Calculated properties

Within r2SCAN, HfGeSi in Cmcm, #63 is found to have a cell volume (Z = 4) of 204.5 Å³ and a volume per atom of 17.04 Å³.
Within PBE+U, Ti₂CaSrO₆ in P4/mmm, #123 is found to have a volume of the unit cell of 121.7 Å³, a number of atoms in the cell of 10 and a volume per atom of 12.17 Å³.